DFT results

* orthorhombic Ba$_{2}$InSbS$_{5}$ in Cmc2$_{1}$: HSE06 + spin-orbit coupling intrinsic carrier density at 900 K 1.4e+15 cm^-3
* monoclinic TaSnS$_{2}$Se$_{2}$ in C2/m: HSE electronic density of states near the Fermi level (within about 0.4 eV) 0.255 states/eV per atom
* La3BiO4Se3 in Amm2: r²SCAN effective mass of holes in the b direction 0.48 mₑ, a-axis hole effective mass 1.3 mₑ, m*$_{h}$,∥c 7.8 mₑ
* orthorhombic Y$_{2}$Ni$_{2}$Sn in Immm, (001) surface, top layer Y, then Ni$_{2}$Sn: r²SCAN E$_{surf}$ 1.25 J/m²
* MgSb2O4 in P42/mbc, Sb on Mg's site: r2SCAN with HSE06 band edges E$_{ZPL}$ (electron capture, initial charge +2) 1.91 eV, reorganization energy for electron capture by the q = +2 defect 1.09 eV, average phonon energy for electron capture in charge state +2 52 meV, classical activation energy for non-radiative electron capture by a centre of charge +2 0.16 eV, E$_{em}$ (radiative e⁻ capture, initial charge +2) 0.82 eV, emission bandwidth at 300 K for electron capture by a center of charge +2 0.64 eV
* monoclinic MnGa$_{2}$O$_{4}$ in C2/m, (110) surface, 5.7 Å film: HSE (remark: not the ground state) E$_{vac}$ − E$_{VBM}$ 5.83 eV
* CuAu-type CuInS$_{2}$, +1.5% biaxial strain in the (110) plane: DFT-LDA minimum optical phonon frequency ω$_{min}$ at the Γ point (imaginary modes negative) 63.66 cm^-1
* orthorhombic CsLuMnS$_{3}$ in Cmcm: r2SCAN+rVV10 shifted to the HSE06 gap RI at 589 nm (along a) 2.33, refractive index at 589 nm for light polarized along b 2.14, refractive index along the c axis at 589 nm 2.36
* LuAP (LuAlO$_{3}$), (100) surface, top layer 2 O, then Lu: r²SCAN E$_{surf}$ 1.77 J/m²
* LiH2C5O4 in P-1: r²SCAN valence-band separation E$_{v1}$ − E$_{v2}$ 0.17 eV
* tetragonal Ag$_{4}$SnSb in P4/mmm, +0.5% biaxial strain in the (110) plane: r²SCAN lattice strain Δd/d$_{0}$ of the (110) planes -0.714 %
* hexagonal Pd$_{2}$Ge: r²SCAN (remark: without LO-TO splitting) highest-frequency Γ mode without LO–TO splitting 236 cm^-1
* trigonal ZnGaAlF$_{6}$ in P312: r²SCAN longitudinal piezoelectric e constant maximised over direction 0.41 C m⁻², maximum d$_{33}$ over all directions 11.7 pC/N, max. shear d coefficient 24.3 pC/N, hydrostatic d coefficient magnitude 0.0 pC/N, maximum g$_{33}$ over all directions 115 mV m/N, highest electromechanical coupling constant K² (thickness mode) 1.9 %
* rhombohedral K$_{3}$Na$_{3}$PuI$_{8}$ in R$\bar{3}$m: r2SCAN+U absolute difference between majority- and minority-spin VBM energies 3.41 eV, conduction band edge splitting ΔE$_{c}$ between spin channels 0.13 eV
* trigonal Ba$_{5}$Rh$_{2}$O$_{9}$ in P321: r²SCAN (remark: may be too low, without LO-TO splitting) phonon cutoff frequency 593 cm^-1
* TiPdNiSn in F-43m: DFT-LDA minimum optical phonon frequency ω$_{min}$ at the Γ point (imaginary modes negative) 86.46 cm^-1